Calculated properties

compound  space group  method  remark  formation energy from the elements [eV atom⁻¹]
Mg2Fe3Ga  R-3m  PET-OMat-S (machine-learned potential)  -  -0.03
Bi3O4I  No. 123  MACE-MPA-0 (machine-learned potential)  -  -1.33
RaZn2P2  No. 164  r2SCAN+rVV10  doubtful: it includes the strain energy of another functional's geometry  -0.70
Nb2Se2S  No. 11  DFT (r2SCAN)  -  -1.10
ScHfGa4  Immm  DFT (r2SCAN)  -  -0.50
PtPd2NiGe2  No. 115  SevenNet-l3i5 (machine-learned potential)  -  -0.49
Li4CuPu3Se8  No. 12  DFT (r2SCAN)  -  -1.44
Dy6CrSi2S14  No. 1  DFT (r2SCAN)  -  -1.87
CoNi3Ir2  No. 70  DFT (r2SCAN)  -  0.02
SrAg2GaS4  I-42m  DFT (r2SCAN)  -  -0.95
Mg2CdS2Se  No. 36  SCAN  doubtful: it includes the strain energy of another functional's geometry  -1.32
PbLa24Ti11O60  No. 6  DFT (r2SCAN)  -  -3.60